crystal & space group & functional & remark & result \\
\hline
C15 ZrMn2 & Fd-3m & SevenNet-0 (machine-learned potential) & - & cell volume 348.1 Å³; number of formula units Z 8 \\
Ti4CoAg & P4/mmm & EAM (force field) & doubtful: it relaxed to a cell whose proportions differ from the given one's by over 8% & cell volume (Z = 1) 99.82 Å³ \\
TaMnIr2 & P4/mmm & DFT (PBEsol) & - & cell volume 56.46 Å³; number of formula units Z 1 \\
Y2Pd2Ag3 & C2/m & r2SCAN meta-GGA & - & cell volume 283.4 Å³; number of formula units Z 2; volume per atom 20.24 Å³ \\
In2S (diindium sulfide) & P-3m1 & PET-OMAD-S (machine-learned potential) & - & cell volume (3 atoms) 73.65 Å³; volume per atom 24.55 Å³ \\
MnZnPCl & R3m & MACE-MPA-0+D3(BJ) (machine-learned potential) & not the ground state & cell volume (hexagonal axes, Z = 3) 263.7 Å³ \\
LaGaTeO6 & P312 & r2SCAN meta-GGA & - & cell volume (9 atoms) 120.5 Å³; volume per atom 13.39 Å³ \\
CoFe & Imma & EAM (force field) & - & cell volume (Z = 4) 90.86 Å³ \\
Nb2VMo & Fm-3m & SevenNet-0 (machine-learned potential) & - & cell volume (16 atoms) 263.9 Å³; volume per atom 16.50 Å³ \\
CaSeO3 (calcium selenite) & P21/c & r2SCAN meta-GGA & - & cell volume (Z = 4) 283.4 Å³; volume per atom 14.17 Å³ \\
RaMgBiH & P3m1 & DFT (PBEsol) & - & cell volume (Z = 1) 108.8 Å³; volume per atom 27.21 Å³ \\
CaNbO3 & R-3c & DFT-LDA & - & cell volume (hexagonal axes) 356.1 Å³; number of atoms in the cell 30 \\
Cu4Ge2S2TeSe3 & P1 & PET-OMat-S (machine-learned potential) & - & cell volume 263.1 Å³; number of atoms in the cell 12 \\
La2Ni2GeP & P-6m2 & HSE06 hybrid DFT & - & cell volume (6 atoms) 120.7 Å³ \\
Ta & Im-3m & PW91 & - & cell volume 36.52 Å³; number of atoms in the cell 2; volume per atom 18.26 Å³ \\
K2SrOsO6 & Fm-3m & r²SCAN+D3(BJ) & - & cell volume (Z = 4) 619.5 Å³ \\
Ge2PtSe2S4 & Cm & rVV10 & - & cell volume 382.8 Å³; number of atoms in the cell 18 \\
WS2 (tungsten(IV) sulfide) & Fd-3m & DFT (PBEsol) & - & cell volume (48 atoms) 805.9 Å³ \\
ThZrCl8 & C2 & r²SCAN+rVV10 & - & cell volume 537.0 Å³; number of atoms in the cell 20 \\
KNa(NO3)2 & R-3 & r²SCAN+rVV10 & - & cell volume (hexagonal axes) 412.2 Å³; number of formula units Z 3 \\
Ca2Au3 & P4/mbm & r2SCAN meta-GGA & - & cell volume 232.0 Å³; number of formula units Z 2; volume per atom 23.20 Å³ \\
InAuP2 & R3m & PET-OMAD-S (machine-learned potential) & - & cell volume (hexagonal axes, 12 atoms) 273.3 Å³ \\
Ni4GeSi & Pmmn & r2SCAN meta-GGA & - & cell volume 133.1 Å³; number of formula units Z 2 \\
Mo3Ru & P2/m & DFT (PBEsol) & - & cell volume 59.50 Å³; number of formula units Z 1 \\
NbSi & Pnma & DFT (PBEsol) & - & cell volume (8 atoms) 121.1 Å³ \\
La8I4Br3 & P-6m2 & r2SCAN meta-GGA & - & cell volume 495.9 Å³; number of atoms in the cell 15; volume per atom 33.06 Å³ \\
NaBi3O4I2 & Amm2 & r2SCAN meta-GGA & - & cell volume (Z = 2) 431.4 Å³ \\
Ga3AlP2As2 & Amm2 & PET-OMat-S+D3(BJ) (machine-learned potential) & - & cell volume 343.8 Å³; number of formula units Z 2 \\
B1 hafnium(III) nitride & - & TPSS & - & cell volume (8 atoms) 92.75 Å³ \\
Ag4Sn3Se8 & R-3m & DFT (PBEsol) & - & cell volume (hexagonal axes) 1089 Å³; number of atoms in the cell 45; volume per atom 24.19 Å³ \\
FeVO(PO4) & P-1 & r²SCAN+U & - & cell volume (Z = 2) 181.6 Å³; volume per atom 11.35 Å³ \\
SrGaP & Pnma & r²SCAN+rVV10 & - & cell volume 287.4 Å³; number of formula units Z 4 \\